* MgY2Ga2 in P4/mbm: GGA-PBEsol unit cell volume (10 atoms) 226.1 Å³, volume per atom 22.61 Å³
* LiAmCl4 in I41/a: r2SCAN meta-GGA volume of the conventional unit cell 566.6 Å³, number of atoms in the cell 24
* Mg$_2$Co$_3$CrS$_8$ (magnesium cobalt chromium sulfide) in R$\bar{3}$m: r2SCAN meta-GGA volume of the unit cell (hexagonal axes) 720.7 Å³, number of atoms in the cell 42
* Ni15SnGe4 in P4/mmm: r2SCAN meta-GGA cell volume 226.6 Å³, number of formula units Z 1
* ordered In$_{1.5}$Al$_{0.5}$O$_3$ in Cmc2$_1$: MACE-MPA-0 (machine-learned potential) unit cell volume (40 atoms) 503.8 Å³
* Cd(OH)Br in P6$_3$mc: r2SCAN meta-GGA conventional cell volume (Z = 2) 131.4 Å³
* NaYSn2O6 in P4/mmm: SevenNet-l3i5+D3(BJ) (machine-learned potential) unit-cell volume (10 atoms) 130.1 Å³
* Ti$_4$Al$_2$CN in P$\bar{3}$m1: SevenNet-l3i5 (machine-learned potential) unit-cell volume 109.3 Å³, number of atoms in the cell 8
* Ta$_2$NbSi$_6$ (tantalum niobium silicide) in C222: PET-OMat-S (machine-learned potential) cell volume V (18 atoms) 265.1 Å³
* TaNbV$_3$Ge (tantalum niobium vanadium germanide) in P6$_3$mc: r2SCAN meta-GGA volume of the conventional unit cell 179.3 Å³, number of atoms in the cell 12
* KCuHfS$_3$ (potassium copper hafnium sulfide) in Cmcm: r2SCAN meta-GGA unit-cell volume 512.2 Å³, number of formula units Z 4, volume per atom 21.34 Å³
* PbSiGe2 in C2/m: PET-OMat-S (machine-learned potential) cell volume V (16 atoms) 434.3 Å³
* Rb2SrPuO4 in P2/m: r2SCAN meta-GGA unit-cell volume (Z = 1) 148.4 Å³
* In$_2$AlN$_2$As in P3m1: GGA-PBE conventional cell volume (Z = 1) 108.5 Å³, volume per atom 18.08 Å³
* Na$_2$H$_2$S$_3$O$_{10}$F$_2$ in C2: r2SCAN+rVV10 unit cell volume (38 atoms) 545.3 Å³
* RbY$_2$AgTe$_4$ (rubidium yttrium silver telluride) in Cmcm: r2SCAN+rVV10 unit cell volume 1052 Å³, number of formula units Z 4, volume per atom 32.87 Å³
* intermetallic Pt$_2$Zn$_3$Al in Cmmm: r2SCAN meta-GGA volume of the conventional unit cell 209.3 Å³, number of atoms in the cell 12, volume per atom 17.44 Å³
* In$_5$SnSb$_2$AsTe in P1: PET-OMat-S (machine-learned potential) unit cell volume 356.4 Å³, number of formula units Z 1
* VGeO$_4$ in I4$_1$md: r2SCAN meta-GGA unit cell volume (24 atoms) 229.1 Å³
* gamma-CsPbI$_3$ in Pnma: r2SCAN+rVV10 volume of the conventional unit cell 934.2 Å³, number of atoms in the cell 20
* Hg$_5$ZnSe$_3$Te$_3$ in P3m1: r2SCAN meta-GGA unit cell volume 377.2 Å³, number of atoms in the cell 12
* MgCdZnO$_3$ (magnesium cadmium zinc oxide) in P3m1: MACE-MPA-0 (machine-learned potential) unit cell volume (6 atoms) 66.54 Å³
* BaZn$_3$(NH$_2$)$_3$F$_5$ in P1: HSE06 hybrid DFT unit cell volume (18 atoms) 250.9 Å³
* Cs$_2$RbVTe$_4$ (cesium rubidium vanadium telluride) in Pnma: r2SCAN+rVV10 unit-cell volume 1375 Å³, number of formula units Z 4